First-principles data

compound & space group & case & functional & result \\
\hline
cubic LuAu$_5$ intermetallic & #216 & - & AM05+U & density of states within about 0.2 eV of the Fermi level 0.491 states/eV per atom \\
baghdadite (ZrCa$_3$Si$_2$O$_9$) & - & O vacancy (VO), site 4e at 0.34 0.61 0.02 & r2SCAN with HSE06 band edges & zero phonon line (hole capture at charge +1) 3.84 eV; relaxation energy (hole capture at charge +1) 1.33 eV; mean phonon energy (hole capture at charge +1) 56 meV; lower bound on the Huang Rhys factor (hole capture at charge +1) 23.9; classical barrier to nonradiative capture (hole capture at charge +1) 1.19 eV; emission peak if radiative (hole capture at charge +1) 2.51 eV \\
orthorhombic CrPt$_5$ intermetallic & #65 & (010) surface plane, 17.5 Å film & PBEsol & density of states within about 0.2 eV of the Fermi level 1.306 states/eV per atom; spin polarisation near the Fermi level 40.50 %; largest spin moment on one atom 2.459 μB \\
TlPuSbO6 & Cm & - & r2SCAN shifted to the HSE06 gap & calculated onset above band gap 0.25 eV; onset of direct absorption at 10 per μm 3.49 eV; direct absorption at 589 nm 0.00 per μm; efficiency of an ideal solar cell 0.5 μm thick by direct absorption 13.3 % \\
C (100) [Fd-3m] grown on BaCu$_2$O$_2$ (001) [I4$_1$/amd] & - & - & r2SCAN+rVV10 & work of separation 1.72 J/m²; shortest distance across 1.87 Å \\
La₃AgSnS₇ (lanthanum silver tin sulfide) & P6₃ & Se incorporated on the S sublattice (site 2 of 3), 1 in every 14 substituted & WC & calculated widest gap near the Fermi level 1.904 eV; calculated gap between filled and empty levels 1.904 eV \\
rhombohedral InCrB$_2$O$_6$ & #148 & - & r2SCAN+U & volume 10 Å³ per atom \\
monoclinic Rb$_2$H$_2$P$_2$O$_6$·2H$_2$O & #14 & - & r²SCAN & electron density of states mass 0.91 m_e; effective density of conduction states at 300 K 2.2e+19 per cm³; distance to the next conduction band 0.19 eV; hole mass 12 m_e; hole density of states mass 8.6 m_e; effective density of valence states at 300 K 6.3e+20 per cm³ \\
NbNiTeSe & Pmna & - & r2SCAN+rVV10 & field gradient Vzz (Ni) -2.09 ×10²¹ V/m²; field gradient's asymmetry (Ni) 0.81; quadrupole coupling size (Ni) 8.19 MHz; highest NQR line (Ni) 4.52 MHz; field gradient Vzz (Nb) 7.35 ×10²¹ V/m²; field gradient's asymmetry (Nb) 0.33 \\
La2YMg9 & R-3m & - & r²SCAN & interband ε2 (0.5 eV) 98; interband ε2 (0.75 eV) 55; interband ε2 (1 eV) 36; interband ε2 (1.25 eV) 25; interband ε2 (1.5 eV) 22; interband ε2 (2 eV) 18 \\
monoclinic potassium tetrabromozincate & #4 & - & r2SCAN and r2SCAN+rVV10 & static permittivity 6 \\
tetragonal Hg$_2$GeTe$_4$ & #82 & - & r2SCAN+rVV10 & bulk modulus 33 GPa \\